Ag3In (Pmmn); DFT-r2SCAN; ratio of absorption cross-section to particle volume for a small sphere suspended in water at wavelengths of 400 to 700 nm 22 μm²/μm³; ratio of absorption cross-section to particle volume for a small sphere suspended in water at wavelengths of 700 to 1350 nm 1.3 μm²/μm³
USbTe (P4/nmm), neutral Sb vacancy, 24-atom cell, from the pure elements; DFT-PBEsol; formation energy E_f 1.47 eV
SrAl₂Se₄ (Cccm), at 300 K; r2SCAN+rVV10; wavenumber below which modes carry 50% of the heat in a polycrystal with 100 nm grains 59 1/cm; wavenumber below which modes carry 90% of the heat in a polycrystal with 100 nm grains 187 1/cm
CuRh₃O₆ (R3); DFT-r2SCAN; calculated bandgap energy 0.00 eV